{"formula": "cubic TiRuAl2", "sg": "F-43m, #216", "xc": "LDA", "unit cell volume [Å³]": 221.3, "number of formula units Z": 4}
{"formula": "TaIrGe", "sg": "P-62m", "xc": "r²SCAN", "unit cell volume (9 atoms) [Å³]": 139.6}
{"formula": "tetragonal sodium carbide", "sg": "I4_1/acd, #142", "xc": "PBEsol", "unit cell volume (32 atoms) [Å³]": 564.0}
{"formula": "SrInSnH", "sg": "P3m1", "xc": "SevenNet-l3i5 (machine-learned potential)", "unit cell volume (4 atoms) [Å³]": 103.0, "volume per atom [Å³]": 25.74}
{"formula": "tetragonal Fe2Sb", "sg": "P4/nmm, #129", "xc": "rSCAN", "remark": "not the ground state", "unit cell volume (Z = 2) [Å³]": 95.85}
{"formula": "tetragonal Cu2CN2", "sg": "I4/mmm, #139", "xc": "WC", "unit cell volume (10 atoms) [Å³]": 120.1}
{"formula": "orthorhombic NiBeP", "sg": "Pnma, #62", "xc": "r²SCAN", "unit cell volume [Å³]": 138.8, "number of atoms in the cell": 12}
{"formula": "orthorhombic lithium tetrafluoronickelate(II)", "sg": "Imma, #74", "xc": "r²SCAN+U", "unit cell volume (Z = 4) [Å³]": 283.1, "volume per atom [Å³]": 10.11}
{"formula": "rhombohedral Ga3AlO6", "sg": "R-3, #148", "xc": "GFN1-xTB (tight binding)", "unit cell volume (hexagonal axes) [Å³]": 620.8, "number of formula units Z": 6, "volume per atom [Å³]": 10.35}
{"formula": "Mo4Co3Ir", "sg": "Pmm2", "xc": "r²SCAN", "unit cell volume [Å³]": 106.3, "number of atoms in the cell": 8}
{"formula": "cubic palladium ditelluride", "sg": "Pa-3, #205", "xc": "PET-OMAD-S (machine-learned potential)", "unit cell volume [Å³]": 285.8, "number of atoms in the cell": 12}
{"formula": "hexagonal La10Sn3Sb3", "sg": "P-62m, #189", "xc": "r²SCAN+rVV10", "unit cell volume (16 atoms) [Å³]": 535.8}
{"formula": "Rb2NaKH4", "sg": "Cmmm", "xc": "PBEsol", "unit cell volume [Å³]": 357.6, "number of formula units Z": 2, "volume per atom [Å³]": 22.35}
{"formula": "tetragonal Mg3Sc4Ru", "sg": "P4/mmm, #123", "xc": "PBEsol", "unit cell volume [Å³]": 169.6, "number of formula units Z": 1, "volume per atom [Å³]": 21.20}
{"formula": "orthorhombic Sn3SSe2", "sg": "Immm, #71", "xc": "LDA", "unit cell volume (12 atoms) [Å³]": 297.9, "volume per atom [Å³]": 24.82}
{"formula": "cubic ScHf3N4", "sg": "Pm-3m, #221", "xc": "N12", "unit cell volume (8 atoms) [Å³]": 88.61, "volume per atom [Å³]": 11.08}
{"formula": "hexagonal lanthanum aluminate", "sg": "P6_3/mmc, #194", "xc": "PBE", "unit cell volume [Å³]": 137.7, "number of atoms in the cell": 10, "volume per atom [Å³]": 13.77}
{"formula": "rhombohedral Pd4Zn3In", "sg": "R-3m, #166", "xc": "r²SCAN", "unit cell volume (hexagonal axes, 24 atoms) [Å³]": 356.9}
{"formula": "rhombohedral BaSrCuGe", "sg": "R3m, #160", "xc": "PET-OMAD-S (machine-learned potential)", "unit cell volume (hexagonal axes) [Å³]": 412.6, "number of atoms in the cell": 12}
{"formula": "tetragonal Ga4NP3", "sg": "P-4m2, #115", "xc": "GFN1-xTB (tight binding)", "unit cell volume (Z = 1) [Å³]": 160.0, "volume per atom [Å³]": 20.01}
{"formula": "γ-SnF2", "sg": "P41212", "xc": "SevenNet-l3i5 (machine-learned potential)", "unit cell volume [Å³]": 229.3, "number of atoms in the cell": 12}
{"formula": "AgCuSbO4", "sg": "Imma", "xc": "r²SCAN", "unit cell volume [Å³]": 358.7, "number of formula units Z": 4}
{"formula": "monoclinic InGaAlSbP4", "sg": "Pm, #6", "xc": "optPBE-vdW", "unit cell volume (Z = 1) [Å³]": 193.7, "volume per atom [Å³]": 24.21}
{"formula": "orthorhombic CdSn3TeSe3", "sg": "Amm2, #38", "xc": "r²SCAN", "unit cell volume (Z = 2) [Å³]": 442.4, "volume per atom [Å³]": 27.65}
{"formula": "Pb2GeTe4", "sg": "P21/m", "xc": "PBEsol", "unit cell volume (Z = 2) [Å³]": 443.8}
{"formula": "Sc3Ru2Cu", "sg": "P4/mmm", "xc": "r²SCAN+rVV10", "unit cell volume (Z = 1) [Å³]": 98.19}
{"formula": "orthorhombic HfZr3S8", "sg": "Cmmm, #65", "xc": "PBEsol", "unit cell volume [Å³]": 466.7, "number of atoms in the cell": 24, "volume per atom [Å³]": 19.45}
{"formula": "LiPbSn", "sg": "P63/mmc", "xc": "r²SCAN", "unit cell volume (6 atoms) [Å³]": 157.4}
{"formula": "orthorhombic ScAlN2", "sg": "Pna2_1, #33", "xc": "PET-OMat-S (machine-learned potential)", "unit cell volume [Å³]": 197.7, "number of atoms in the cell": 16}
{"formula": "rhombohedral ZrTiN2", "sg": "R-3m, #166", "xc": "PET-OMAD-S (machine-learned potential)", "unit cell volume (hexagonal axes) [Å³]": 126.5, "number of atoms in the cell": 12, "volume per atom [Å³]": 10.54}
{"formula": "cubic calcium diazenide", "sg": "Pa-3, #205", "xc": "r²SCAN", "unit cell volume (Z = 4) [Å³]": 172.6, "volume per atom [Å³]": 14.38}
{"formula": "La4CoBiSb", "sg": "Amm2", "xc": "MACE-MPA-0 (machine-learned potential)", "unit cell volume (14 atoms) [Å³]": 419.7, "volume per atom [Å³]": 29.98}